First-principles data

When SrFe2O5 (No. 12) is calculated with r²SCAN+U, the unit cell volume (Z = 6) is 560.6 Å³.

We ran DFT-r2SCAN on AgZn (No. 123) and found that its unit cell volume is 31.03 Å³ and its number of atoms in the cell is 2.

When CoPt7Ge4 (No. 6) is calculated with SevenNet-0 (machine-learned potential) (remark: doubtful: it relaxed to a cell whose proportions differ from the given one's by over 8%), the unit cell volume (12 atoms) is 187.2 Å³.

When Ti5Pd6Al (No. 71) is calculated with DFT-PBEsol, the unit cell volume (24 atoms) is 355.6 Å³ and the volume per atom is 14.81 Å³.

We ran BEEF-vdW on Ag2Zn2InGa (No. 6) and found that its unit cell volume is 115.4 Å³ and its number of formula units Z is 1.

When FePt2Au (No. 123) is calculated with DFT-r2SCAN, the unit cell volume is 61.04 Å³ and the number of atoms in the cell is 4.

When Ag2ZnSiTe4 (No. 82) is calculated with MS0, the unit cell volume (Z = 2) is 468.1 Å³.

When Ba2CoO2Cl2 (No. 139) is calculated with rev-vdW-DF2, the unit cell volume is 273.9 Å³ and the number of formula units Z is 2.

When Ba2LaRuO6 (R-3) is calculated with MACE-MPA-0 (machine-learned potential) (remark: not the ground state), the unit cell volume (hexagonal axes) is 483.6 Å³, the number of formula units Z is 3 and the volume per atom is 16.12 Å³.

We ran DFT-PBEsol on Ag2SiS3 (No. 36) and found that its unit cell volume (24 atoms) is 492.8 Å³ and its volume per atom is 20.53 Å³.

When InB3N4 (No. 115) is calculated with DFT-PBEsol, the unit cell volume is 61.78 Å³, the number of formula units Z is 1 and the volume per atom is 7.723 Å³.

We ran DFT-HSE06 on β-BeO and found that its unit cell volume is 56.59 Å³ and its number of formula units Z is 4.